{"formula": "MgSi2B12", "sg": "Pnma", "case": "N on Si's site, site 4c at 0.08 0.25 0.87", "xc": "r2SCAN with HSE06 band edges", "emission bandwidth at 300 K for hole capture by a center of charge 0 [eV]": 0.44}
{"formula": "zinc-blende CdS", "sg": "F-43m", "xc": "strained cells' levels (r2SCAN, without spin-orbit coupling)", "deformation potential constant E1 for electrons [eV]": 4.0}
{"formula": "Ga4PdRh2Y", "sg": "R-3m", "xc": "r2SCAN meta-GGA", "average Bader volume of Y [Å3]": 16.5, "average Bader volume of Rh [Å3]": 19.5, "average Bader volume of Pd [Å3]": 15.7, "average Bader volume of Ga [Å3]": 15.3}
{"formula": "At3Br4K8", "sg": "C2/m", "xc": "r2SCAN+rVV10", "energy above the convex hull [meV/atom]": 54, "ρ [g/cc]": 3.24, "ΔEf with SOC [eV atom⁻¹]": -1.548}
{"formula": "WCu", "sg": "P-3", "xc": "r2SCAN meta-GGA", "ρ [g/cc]": 14.86, "signed distance to the hull of all other phases (positive above) [meV/atom]": 61, "energy of cohesion [eV atom⁻¹]": 5.87, "Fermi-level density of states [per eV per atom]": 0.37}
{"formula": "Ag2Ni3Y", "sg": "P6/mmm", "xc": "DFT (PBEsol)", "electronic density of states near the Fermi level (within about 0.2 eV) [states/eV per atom]": 0.742, "arithmetic mean of the Voigt and Reuss shear moduli [GPa]": 60.60, "VRH Young's modulus [GPa]": 158.7, "C11 [GPa]": 220.1, "C12 [GPa]": 99.63, "C13 [GPa]": 85.69}
{"formula": "Nb3O12RbTe2", "sg": "Pbcm", "xc": "r2SCAN shifted to the HSE06 gap", "refractive index in the long-wavelength limit": 2.10, "ε∞": 4.39, "n at 589 nm": 2.16, "long-wavelength birefringence": 0.102, "birefringence value (Δn) at λ = 589 nm": 0.115, "V-number": 23}
{"formula": "Cl2CuH4O4Pb2", "sg": "P4mm", "case": "(102)-oriented surface, top layer Pb, then 2 O, from the bulk band edges", "xc": "HSE06 hybrid DFT", "VBM depth below vacuum [eV]": 6.33}